Formula, Space group, Theory, Result
Er₃Cu₃Sb₄, I4̄3d, r²SCAN, number of electrons in occupied 5p states per Sb atom 3.8; barycentre of the filled part of the Sb 5p band referenced to the valence band edge Ev -2.98 eV
Y2Ag3MgSe6, C2/m, r²SCAN, number of electrons in occupied 4d states per Ag atom 9.8; DOS-weighted average of E − EF over occupied Ag 4d states -3.32 eV; number of electrons in occupied 4d states per Y atom 1.8; number of electrons in occupied 4p states per Se atom 4.9; DOS-weighted average of E − EF over occupied Se 4p states -2.41 eV
C₁₅H₁₂CoN₆O₃, P1̄, r²SCAN+rVV10, number of electrons in occupied 3d states per Co atom 7.2; barycentre of the filled part of the Co 3d band referenced to the valence band edge Ev -2.26 eV; number of electrons in occupied 2p states per C atom 2.6; barycentre of the filled part of the C 2p band referenced to the valence band edge Ev -6.28 eV; number of electrons in occupied 2p states per O atom 4.5; barycentre of the filled part of the O 2p band referenced to the valence band edge Ev -5.35 eV
WMo, Fd-3m, r²SCAN, number of electrons in occupied 5d states per W atom 4.9; DOS-weighted average of E − EF over occupied W 5d states -3.11 eV; number of electrons in occupied 4d states per Mo atom 5.2; DOS-weighted average of E − EF over occupied Mo 4d states -3.11 eV
CaMg₂Ga₆, Immm, r²SCAN, number of electrons in occupied 4s states per Ga atom 1.2; DOS-weighted average of E − EF over occupied Ga 4s states -6.74 eV; number of electrons in occupied 4p states per Ga atom 2.6; DOS-weighted average of E − EF over occupied Ga 4p states -3.05 eV
La₃Ni₂Si₂, Immm, r²SCAN, number of electrons in occupied 5d states per La atom 2.2; DOS-weighted average of E − EF over occupied La 5d states -2.05 eV; number of electrons in occupied 4f states per La atom 0.2; DOS-weighted average of E − EF over occupied La 4f states -1.43 eV; number of electrons in occupied 3d states per Ni atom 8.9; DOS-weighted average of E − EF over occupied Ni 3d states -1.93 eV
Rb₃GdSi₂O₇, P6₃/mmc, r²SCAN, number of electrons in occupied 4p states per Rb atom 5.9; barycentre of the filled part of the Rb 4p band referenced to the valence band edge Ev -9.17 eV; number of electrons in occupied 5d states per Gd atom 1.3; barycentre of the filled part of the Gd 5d band referenced to the valence band edge Ev -2.73 eV; number of electrons in occupied 4f states per Gd atom 7.1; barycentre of the filled part of the Gd 4f band referenced to the valence band edge Ev -2.14 eV
Ba₂AlRuO₆, Fm3̄m, r²SCAN, number of electrons in occupied 2p states per O atom 5.1; barycentre of the filled part of the O 2p band referenced to the valence band edge Ev -2.78 eV
cubic Laves phase HoPt₂, -, r²SCAN, number of electrons in occupied 5d states per Ho atom 2.1; DOS-weighted average of E − EF over occupied Ho 5d states -3.22 eV; number of electrons in occupied 5d states per Pt atom 8.9; DOS-weighted average of E − EF over occupied Pt 5d states -3.71 eV
SrCd(SeO3)2, P21/c, r²SCAN, number of electrons in occupied 4d states per Cd atom 9.9; barycentre of the filled part of the Cd 4d band referenced to the valence band edge Ev -6.27 eV; number of electrons in occupied 4p states per Se atom 2.1; barycentre of the filled part of the Se 4p band referenced to the valence band edge Ev -4.43 eV; number of electrons in occupied 2p states per O atom 5.0; barycentre of the filled part of the O 2p band referenced to the valence band edge Ev -2.32 eV
PaOCl, R-3m, r²SCAN+rVV10, number of electrons in occupied 3p states per Cl atom 5.3; barycentre of the filled part of the Cl 3p band referenced to the valence band edge Ev -5.57 eV
NdPtIn, P6̄2m, r²SCAN, number of electrons in occupied 5p states per In atom 2.1; DOS-weighted average of E − EF over occupied In 5p states -2.59 eV
Rb₄La₃AcSe₈, R3̄m, r²SCAN+rVV10, number of electrons in occupied 5f states per Ac atom 0.5; barycentre of the filled part of the Ac 5f band referenced to the valence band edge Ev -1.91 eV; number of electrons in occupied 4p states per Se atom 4.9; barycentre of the filled part of the Se 4p band referenced to the valence band edge Ev -0.98 eV
ZnGa₇, Fm3̄m, r²SCAN, number of electrons in occupied 3d states per Zn atom 10; DOS-weighted average of E − EF over occupied Zn 3d states -7.72 eV; number of electrons in occupied 4s states per Ga atom 1.2; DOS-weighted average of E − EF over occupied Ga 4s states -5.36 eV; number of electrons in occupied 4p states per Ga atom 1.9; DOS-weighted average of E − EF over occupied Ga 4p states -4.57 eV
YPd4Sn3, Pm, r²SCAN, number of electrons in occupied 4d states per Y atom 2.0; DOS-weighted average of E − EF over occupied Y 4d states -2.89 eV; number of electrons in occupied 4d states per Pd atom 9.3; DOS-weighted average of E − EF over occupied Pd 4d states -3.45 eV; number of electrons in occupied 5s states per Sn atom 1.4; DOS-weighted average of E − EF over occupied Sn 5s states -7.68 eV
CoPtGeAs, P3m1, r²SCAN, number of electrons in occupied 4p states per Ge atom 2.7; DOS-weighted average of E − EF over occupied Ge 4p states -4.21 eV; number of electrons in occupied 4s states per As atom 1.7; DOS-weighted average of E − EF over occupied As 4s states -11.93 eV; number of electrons in occupied 4p states per As atom 3.5; DOS-weighted average of E − EF over occupied As 4p states -4.58 eV